H-terminated diamond(110) with a Pd3B overlayer | r2SCAN meta-GGA | specific interfacial energy 0.53 J m⁻²
silicon(100) with a Sc5Si3 overlayer, with Bi segregation | r2SCAN meta-GGA | specific interfacial energy 0.93 J m⁻²
aluminum arsenide (001) with a ruthenium overlayer | r2SCAN meta-GGA | specific interfacial energy 1.34 J m⁻²
α-Ga2O3(11-20) with a NbIr overlayer | r2SCAN meta-GGA | specific interfacial energy -1.75 J m⁻²
TiRe on Si(110) | r2SCAN meta-GGA | specific interfacial energy 0.44 J m⁻²
LaH2 on Si(001) | r2SCAN meta-GGA | specific interfacial energy -0.02 J m⁻²
aluminum arsenide (001) with a Zr3Au overlayer | r2SCAN meta-GGA | specific interfacial energy 0.11 J m⁻²
zinc selenide (001) with a La3Sn7 overlayer | r2SCAN meta-GGA | specific interfacial energy -0.70 J m⁻²
germanium(111) with an YIr2 overlayer | r2SCAN meta-GGA | specific interfacial energy 0.49 J m⁻²
Er on AlSb(001) | r2SCAN meta-GGA | specific interfacial energy -1.74 J m⁻²
4H-SiC(0001) with a Nb3Sb overlayer | r2SCAN meta-GGA | specific interfacial energy 1.83 J m⁻²
4H-SiC(0001) with a ruthenium diboride overlayer | r2SCAN meta-GGA | specific interfacial energy 1.77 J m⁻²
diamond(100) with a VPd3 overlayer | r2SCAN meta-GGA | specific interfacial energy 4.09 J m⁻²
germanium(110) with a Sc3RuC4 overlayer | r2SCAN meta-GGA | specific interfacial energy -0.12 J m⁻²
4H-SiC(000-1) with a palladium diarsenide overlayer | r2SCAN meta-GGA | specific interfacial energy 1.60 J m⁻²
AuSn on GaSb(001) | r2SCAN meta-GGA | specific interfacial energy 0.53 J m⁻²
α-Ga2O3(11-20) with a vanadium overlayer | r2SCAN meta-GGA | specific interfacial energy -4.31 J m⁻²
Ca2N on β-Ga2O3(-201) | r2SCAN meta-GGA | specific interfacial energy -4.99 J m⁻²
6H-SiC(0001) with a palladium silicide overlayer | r2SCAN meta-GGA | specific interfacial energy 1.85 J m⁻²
SiGe(100) with an Ag3Sn overlayer | r2SCAN meta-GGA | specific interfacial energy 0.75 J m⁻²
6H-SiC(0001) with a ZrW2 overlayer | r2SCAN meta-GGA | specific interfacial energy 0.60 J m⁻²
cadmium sulfide (000-1) with a LaPt2 overlayer | r2SCAN meta-GGA | specific interfacial energy -0.50 J m⁻²
HfW2 on ZnTe(001) | r2SCAN meta-GGA | specific interfacial energy 0.93 J m⁻²
O-terminated diamond(100) with a tantalum disilicide overlayer | r2SCAN meta-GGA | specific interfacial energy -1.76 J m⁻²